When I4/mmm SrGa4(112) on P-3m1 HfSe2(0001) is calculated with r2SCAN+rVV10, the closest atomic contact across the interface is 2.61 Å and the interface dipole is -1.22 eV.
We ran HSE06 hybrid DFT on Mn5SnBr12 in C2/m, #12 and found that its size of the largest magnetic moment inside any manganese atomic sphere is 4.58 Bohr magnetons.